formula; space group; case; functional; E_vac − EF [eV]
UMoC2; Pnma; (100) surface, ending in UMo over C; r2SCAN; 3.47
Fe9Si; I41/a; (001) surface; r2SCAN; 3.73
CrAl3; I4/mmm, No. 139; (110) surface; r2SCAN; 4.36
TiCrAs2; P-3m1; (0001) surface, ending in As over As and 2 Ti; r2SCAN; 5.45